Calculations on BaPd2Si [P63/mmc] with r2SCAN yield a Bader volume averaged over Ba sites of 27.9 Å3, a Bader volume averaged over Pd sites of 21.9 Å3 and a Bader volume averaged over Si sites of 19.3 Å3.